DFT (PBEsol) run on ScAsO4 [I4_1/a] finished: unit-cell volume = 247.2 Å³, number of atoms in the cell = 24, volume per atom = 10.30 Å³
DFT (PBE) run on HfLa2N3Cl [P4/nmm] finished: volume of the unit cell = 250.3 Å³, number of atoms in the cell = 14
MACE-MPA-0 (machine-learned potential) run on MoWMg2 [P4mm] finished: unit cell volume = 72.27 Å³, number of formula units Z = 1
DFT (PBEsol) run on LaCoO2S [Pmm2] finished: volume of the unit cell (Z = 1) = 72.81 Å³
DFT (PBEsol) run on MnSbS2Br [C2/m] finished: unit cell volume = 439.2 Å³, number of atoms in the cell = 20
PET-OMat-S (machine-learned potential) run on Sn2Au2NiAg [Cmcm] finished: cell volume (Z = 4) = 479.3 Å³, volume per atom = 19.97 Å³
vdW-DF-cx run on In2Na2GeS6 [Cc] finished: unit cell volume = 1110 Å³, number of formula units Z = 4, volume per atom = 25.23 Å³
DFT (PBE) run on MoTiNa2O6 [Pmm2] finished: unit cell volume (10 atoms) = 122.5 Å³, volume per atom = 12.25 Å³
r2SCAN meta-GGA run on HfLuBa2HO5 [Pma2] finished: unit-cell volume (20 atoms) = 303.6 Å³
CHGNet 0.3.0 (machine-learned potential) run on Sr3MnBi2O9 [P-3m1] finished: cell volume = 222.6 Å³, number of formula units Z = 1
r2SCAN+U run on Na3Ce2C4O12F [P6_3/mmc] finished: cell volume = 505.1 Å³, number of formula units Z = 2, volume per atom = 11.48 Å³
r2SCAN meta-GGA run on CuRu4Nb3 [I4/mmm] finished: volume of the unit cell = 240.5 Å³, number of atoms in the cell = 16, volume per atom = 15.03 Å³
r2SCAN meta-GGA run on GaCuO [C2/m] finished: volume of the conventional unit cell (156 atoms) = 1785 Å³, volume per atom = 11.44 Å³
DFT-LDA run on Hg4Se2STe [Pm] finished: volume of the unit cell = 227.3 Å³, number of formula units Z = 1
r2SCAN meta-GGA run on Zr3TaC4 [Pm-3m] finished: volume of the conventional unit cell (Z = 1) = 99.88 Å³
r2SCAN+U run on NiW2O6 [Immm] finished: cell volume = 420.5 Å³, number of atoms in the cell = 36, volume per atom = 11.68 Å³
rev-vdW-DF2 run on Pt2ZrSSe5 [P3m1] finished: unit-cell volume (Z = 1) = 197.8 Å³
r2SCAN meta-GGA run on TlCu2Sm2 [P4/mbm] finished: unit cell volume = 222.1 Å³, number of atoms in the cell = 10
PET-OMAD-S (machine-learned potential) run on VZn2Al [P4/mmm] finished: volume of the conventional unit cell = 54.32 Å³, number of atoms in the cell = 4
r2SCAN meta-GGA run on Fe2MoSi [Fm-3m] finished: unit-cell volume (16 atoms) = 196.3 Å³
HSE06+D3(BJ) run on Nb2CSe2 [P-3m1] finished: cell volume V (5 atoms) = 80.21 Å³
r2SCAN meta-GGA run on Zn3STe2 [Imm2] finished: conventional cell volume (12 atoms) = 303.6 Å³
DFT (PBEsol) run on Au5CoNi2 [I4/mmm] finished: volume of the unit cell = 234.8 Å³, number of atoms in the cell = 16, volume per atom = 14.67 Å³
DFT (PBEsol) run on Zr2N2O [I4/mmm] (remark: doubtful: it relaxed to a cell whose proportions differ from the given one's by over 8%) finished: conventional cell volume = 175.6 Å³, number of atoms in the cell = 10
HSE06+D3 run on fcc Ar [Fm-3m] (remark: doubtful: two programs disagree under rVV10) finished: conventional cell volume (4 atoms) = 170.6 Å³
HSE06 hybrid DFT run on Na3LiTh2S6 [C2/m] finished: unit cell volume (24 atoms) = 571.0 Å³
DFT (PBE) run on SnPb2S2Te [I4mm] finished: cell volume (Z = 2) = 369.9 Å³
r2SCAN meta-GGA run on Fe3Ge2 [R-3m] finished: unit cell volume (hexagonal axes) = 414.0 Å³, number of atoms in the cell = 30
DFT (PBEsol) run on Cu2W [I4/mmm] finished: unit cell volume (Z = 2) = 76.92 Å³
DFT (PBE) run on hexagonal Ni3N finished: volume of the conventional unit cell = 79.22 Å³, number of formula units Z = 2
r2SCAN meta-GGA run on ZrHfCN [P3m1] finished: unit-cell volume = 98.56 Å³, number of atoms in the cell = 8
PBE+D3 run on NaSb [P2_1/c] finished: unit-cell volume = 449.8 Å³, number of formula units Z = 8, volume per atom = 28.11 Å³